First-principles data

Compound  Symmetry  Functional  Result
Ir2PdZn4  I4/mmm, tetragonal  PET-OMAD-S (machine-learned potential)  volume of the conventional unit cell 207.5 Å³; number of atoms in the cell 14; volume per atom 14.82 Å³
Bi5Ni2ScY2  C2/m, monoclinic  r²SCAN+rVV10  cell volume (160 atoms) 4098 Å³